Calculated properties

Li2Mg8Ni [C2/m]
functional: r2SCAN
distance to the convex hull: 20 meV per atom
cohesion energy: 2.00 eV atom⁻¹
density of states at the Fermi level: 0.34 per eV per atom
band-structure Sommerfeld coefficient γ_band: 8.8 mJ/(mol K²)
mass per unit volume: 2.06 g cm⁻³